Bi2HfO4F2 [I4/mmm, no. 139], compare: mixture by BEEF-vdW → formation energy calculated with the BEEF-vdW functional -2.368 eV per atom, BEEF-vdW ensemble spread in E_form 0.229 eV per atom, spread of ΔE = E − E(competing-phase mixture) 12 meV per atom, ensemble probability of stability against decomposition into its competing phases 0.0 %
Fe2SiO6 [P4_2/mnm, no. 136] by r2SCAN+U → net magnetic moment μ 0.00 μB/atom
LiCr2F6 [Cccm, no. 66] by r2SCAN+U → crystal density 3.21 g/cm³, energy above the convex hull of competing phases 97 meV per atom
Ti6Bi2N [P-3m1] by DFT (r2SCAN) (remark: the magnetic order is undecided) → maximum on-site magnetic moment 0.20 μB, saturation magnetisation μ_0M_s 0.00 T, magnitude of the spin polarization at the Fermi level 0.0 %, energy of the lowest non-ferromagnetic order relative to the ferromagnetic state 0.0 meV per magnetic atom
Tl2HfCl6 [I4/m] by DFT-PBE → net magnetic moment μ 0.00 μB/atom
Zn4Ni3O8 [I4/mmm] by r2SCAN+U → net magnetic moment μ 0.00 μB/atom
MgPd2Sn [Fm-3m, no. 225] by DFT (r2SCAN) → lowest plasma energy ħω_p over all polarisations 7.56 eV, solar absorptance of a flat surface 29 %, plasmonic quality factor −ε1/ε2 at 633 nm 2.30, optical reflectance for 633 nm light 74 %, visible light transmittance of a film 10 nm thick 74 %
LaCuAl3 [I4mm] by DFT-PBE → G-modulus 52 GPa, Young's modulus (Y) 129 GPa